monoclinic Fe3 Mn2 O8 V1 [C2/m] was studied in r2SCAN+U, where its magnetization M equals 1.50 Bohr magnetons per atom. Within r2SCAN+rVV10, trigonal Bi1 Cl6 Cs1 Sr1 [P312] is found to have a ρ of 3.16 g cm⁻³, an E_hull (compound itself excluded from the hull) of 66 meV per atom and a cohesive energy of 3.49 eV/atom. cubic Mn1 N3 Th1 [Pm-3m] was studied in DFT-r2SCAN, where its formation enthalpy equals -0.92 eV/atom. monoclinic Hg1 Pd1 S2 [P21/c] was studied in HSE06 with spin-orbit coupling, where its calculated Eg equals 1.48 eV. Within DFT-r2SCAN, SrTaN2 [P21/m] is found to have a formation enthalpy of -1.24 eV/atom. tetragonal Ca1 F4 Li2 [I4/mmm] was studied in DFT-r2SCAN, where its ρ equals 2.93 g cm⁻³, its E_hull (compound itself excluded from the hull) equals 57 meV per atom and its cohesive energy equals 4.82 eV/atom. paraelectric LiNbO3 was studied in DFT-HSE06, where its electronic contribution to the dielectric constant equals 5.18, its lowest optical phonon frequency at Γ equals -224 cm-1 and its highest zone-centre vibrational frequency including the LO shift equals 907 cm-1. Experimentally, LiNbO3 (R3c) has an electronic permittivity of 4.5 (single crystal, at 1060 nm, square of refractive index at 1.06 um). monoclinic As1 Bi1 Br2 Zn1 [Pm] was studied in r2SCAN+D4, where its ρ equals 5.29 g cm⁻³ and its E_hull (compound itself excluded from the hull) equals 68 meV per atom. CsCo2S4 [I4/m] was studied in DFT-r2SCAN, where its ρ equals 3.58 g cm⁻³, its cohesive energy equals 3.70 eV/atom and its N(EF) equals 0.253 per eV per atom. 3C-SiC [F-43m] (+2% uniaxial strain along [110]) was studied in DFT-PBE, where its electron effective mass m* equals 0.30 m_0. As measured, unstrained SiC (zincblende, F-43m) has an electron mass of 0.31 m_e. KNaAl2O4 [I-4] was studied in DFT-r2SCAN, where its calculated Eg equals 4.60 eV. Within PBE+D3(BJ), Si2GeO6 [C222] (+2% biaxial strain in the (100) plane, other dimensions held) (remark: doubtful) is found to have a reciprocal of the direction-averaged inverse hole effective mass of 2.946 m_0.